First-principles data

* TaSi2C3 in P3m1: DFT-PBEsol (remark: without LO-TO splitting) highest optical phonon frequency at Γ 785 cm^-1
* Zr3GeO8 in I-42m, holes: HSE06 + spin-orbit coupling peak relaxation-time-normalized power factor at room temperature 21 ×10¹⁰ W/(m K² s), peak relaxation-time-normalized power factor at 600 K 41 ×10¹⁰ W/(m K² s), peak relaxation-time-normalized power factor at 900 K 46 ×10¹⁰ W/(m K² s)